r2SCAN+U+rVV10 predicts that Cr2LiCs3Br9 (space group No. 164) has an E above hull of 42 meV per atom and a mass density of 4.59 g/cm^3. DFT-PBEsol gives TiMo3Ru4 (space group P-6m2) a volume per atom of 14.3 Å3/atom. DFT-r2SCAN gives Fe7Y2B3 (space group No. 191) a nearest-neighbour bond length d(Fe–B) of 2.11 Å, a nearest-neighbour spacing d(Fe–Fe) of 2.51 Å and a nearest-neighbour bond length d(Y–Fe) of 2.93 Å. DFT-r2SCAN predicts that BiAsO3 (space group No. 14) has a dE_g/dP of -162 meV/GPa, a computed band gap volume deformation potential of 3.18 eV and a hydrostatic bulk modulus of 19.6 GPa.